Task: estimate the r²SCAN result for Au2CaSiTe4 (space group I-42m, No. 121).
Answer: conventional cell volume (Z = 2) 516.9 Å³